Rh₂SiSe₅ (Cm, no. 8) by r2SCAN+rVV10 -> E_form -0.45 eV atom⁻¹
Mo₁₁FeSi₂₄ (C2, no. 5) by HSE06 hybrid DFT -> theoretical E_gap 0.42 eV